First-principles data

With GGA-PBEsol, we obtain for InGaZnO4 (R3m) (+1% biaxial strain in the (0001) plane) a lowest zone-centre optic mode frequency (negative when imaginary) of 89.39 cm-1, an average κL at 300 K of 19.05 W/(m·K), a phonon thermal conductivity perpendicular to the c-axis at 300 K of 20.37 W/(m·K), a phonon thermal conductivity along the c-axis at 300 K of 16.40 W/(m·K) and a direction-averaged lattice contribution to the thermal conductivity at 300 K with every element isotopically pure of 19.38 W/(m·K).
Calculations on chalcopyrite MgSiP2 (I-42d) with r2SCAN+rVV10 yield a maximum directional lattice thermal conductivity at 300 K from the Boltzmann transport equation with r2SCAN of 25.86 W/(m·K).
Calculations on palladium indium antimonide (PdIn6Sb2) (P-62m, no. 189) with r2SCAN+rVV10 yield a shortest Pd–In bond length of 2.84 Å and a shortest In–Sb bond length of 3.03 Å.
Calculations on CaGeO3 wollastonite (P-1, no. 2) with r²SCAN yield a Fröhlich coupling constant α for electrons of 2.14, an electron polaron stabilization energy of 139 meV, an electron effective mass including polaronic renormalisation of 0.70 m0, a dimensionless Fröhlich hole–phonon coupling constant of 9.65 and an effective longitudinal optical phonon frequency of 63 meV.
With BEEF-vdW, we obtain for AgTaCl6 (R-3) (+1.5% biaxial strain in the (0001) plane, other dimensions held) a lowest zone-centre optic mode frequency (negative when imaginary) of 24.93 cm-1.
With r2SCAN+rVV10, we obtain for C6H24B2CrN2 (C2/c, no. 15) a second-order elastic constant C46 of 1.8 GPa.
With r2SCAN+rVV10 with HSE06 band edges, we obtain for the B1 KF (100)/t-HfO2 (100) interface, fit 2 a valence band offset ΔEv (positive if lower in HfO2) of -2.76 eV and a conduction band offset ΔEc (positive if lower in HfO2) of -0.665 eV.
With HSE06+D3(BJ), we obtain for C6H2Br2N2O (P212121) (at 2 GPa) a theoretical lowest direct band-gap energy E_dir of 2.687 eV and a hole effective mass mh* harmonically averaged over directions of 5.053 m0.
With HSE, we obtain for a neutral interstitial hydrogen atom (H(i)) in Th3P4-type Th3Sb4 (in the antimony-rich limit, using a cell of 28 atoms) (remark: doubtful: it includes the strain energy of another functional's geometry) a ΔEf of 0.8 eV.
Calculations on lanthanum zinc selenide (La2ZnSe4) (Fd-3m, no. 227) with r2SCAN+rVV10 and r2SCAN yield an effective longitudinal optical phonon frequency of 24 meV.
With r²SCAN, we obtain for intermetallic VMn2Ir (Fm-3m, no. 225) a DOS at the Fermi level (SOC included) of 0.49 per eV per atom and an atomisation energy per atom including spin-orbit effects of 4.80 eV atom⁻¹.
Calculations on yttrium iron chromium oxide (Y2FeCrO6) (P21/c, no. 14) with r2SCAN+U yield a second-order elastic constant C44 of 121 GPa, a second-order elastic constant C55 of 91.8 GPa, a second-order elastic constant C66 of 97.1 GPa, a second-order elastic constant C15 of -2.1 GPa, a second-order elastic constant C25 of -1.0 GPa and a second-order elastic constant C35 of 3.9 GPa.
With DFT-LDA, we obtain for intermetallic Nb8Sn (I4/mmm, no. 139) (remark: doubtful: it includes the strain energy of another functional's geometry) a heat of formation of 0.0 eV atom⁻¹.
Calculations on chalcopyrite ZnSiAs2 (I-42d, no. 122) with r²SCAN yield a heat of formation of -0.3 eV atom⁻¹. When it is measured, the formation enthalpy is -92.9 kJ/mol.
With HSE, we obtain for ZnSiP (Cm, no. 8) a theoretical energy band gap of 0.2 eV.
With vdW-DF3-opt2, we obtain for In3Se4 (R-3m) a sliding barrier ΔE_slide of 2.03 meV/Å^2 and a sliding energy barrier (higher value if there are two interlayer gaps) of 2.03 meV/Å^2.